According to DFT-r2SCAN, Au2 Ca1 Si1 in Cmcm has a bare intraband plasma frequency ħω_p of 3.84 eV, a minimum principal-axis bare plasma energy ħω_p,min of 3.61 eV, a lowest volume plasmon energy E$_{p}$ of 12.70 eV, an α$_{s}$ (opaque sample) of 46 %, a T$_{vis}$ of a 10 nm film of 31 % and a width of the hyperbolic region of 0.00 eV.
According to DFT-r2SCAN, Bi1 O4 Te1 in C2 has a ΔE$_{hull}$ of 0.0 meV atom⁻¹, an E$_{coh}$ of 3.88 eV atom⁻¹, a ρ of 7.92 g/cc and a formation energy E$_{f}$ calculated with spin–orbit coupling (SOC) of -1.128 eV atom⁻¹.